SrSnN2 (I-42d); PBE; conventional cell volume (16 atoms): 280.2 Å³
Sn5GeAs6 (No. 8); r²SCAN+D3(BJ); conventional cell volume (24 atoms): 652.3 Å³
Li2PdAl (No. 216); r2SCAN; conventional cell volume (Z = 4): 223.2 Å³
VSeSN3Cl2 (No. 2); rev-vdW-DF2; conventional cell volume: 300.3 Å³; number of atoms in the cell: 16